| Formula | Method | Remark | Exchange barrier [eV] | Solute's relaxation volume [Å³] | Attempt frequency [THz] | Log10 of the solute's D in cm²/s |
|---|---|---|---|---|---|---|
| dilute Tl in Cu (340 °C, −0.5 GPa) | LDA | positive pressure is hydrostatic tension | 0.317 | 11.8 | 2.20 | -16.49 |